First-principles data

rhombohedral KF3 [R-3m] | r2SCAN | unit cell volume (hexagonal axes) 174.4 Å³ | number of atoms in the cell 12 | volume per atom 14.53 Å³
tetragonal In2CuAgTe4 [I-42m] | TM | cell volume V 500.1 Å³ | number of atoms in the cell 16
LaAgMg4In [P4/mmm] | r2SCAN | unit cell volume (7 atoms) 174.3 Å³
tetragonal ScRbH2O [P4/mmm] | r2SCAN | unit-cell volume (5 atoms) 72.70 Å³
tetragonal BiCaRb4I3 [P4/nmm] | r2SCAN+rVV10 | unit cell volume (18 atoms) 853.7 Å³ | volume per atom 47.43 Å³
orthorhombic RhPtMo2 [Pmm2] | PBEsol | cell volume V (4 atoms) 58.19 Å³
CsTlLi2Sn2S4 [Cm] | PBEsol | cell volume V 520.2 Å³ | number of formula units Z 2
tetragonal Zn2SbBr [I-42d] | PET-MAD-S 1.6 (machine-learned potential) | unit cell volume (Z = 4) 452.8 Å³
VMoPd10 [C2/m] | PBEsol | cell volume V 345.4 Å³ | number of formula units Z 2
cubic ZnLa [Pm-3m] | LDA | cell volume V (Z = 1) 48.24 Å³ | volume per atom 24.12 Å³
NaCo2O4 [P21/m] | r2SCAN+U+rVV10 | volume of the conventional unit cell 148.4 Å³ | number of atoms in the cell 14 | volume per atom 10.60 Å³
rhombohedral Co3RuLi4O8 [R-3m] | PBE+U | cell volume V (hexagonal axes, Z = 3) 444.5 Å³
orthorhombic AsTe2I [Pmma] | PBEsol | cell volume V 248.8 Å³ | number of atoms in the cell 8
rhombohedral InY4N5 [R-3m] | PBEsol | volume of the conventional unit cell (hexagonal axes, Z = 3) 417.9 Å³ | volume per atom 13.93 Å³
rhombohedral IrCuO2 [R-3m] | r2SCAN+U | unit cell volume (hexagonal axes) 147.2 Å³ | number of atoms in the cell 12 | volume per atom 12.27 Å³
rhombohedral Ga4B3P7 [R3m] | r2SCAN | unit cell volume (hexagonal axes) 692.6 Å³ | number of formula units Z 3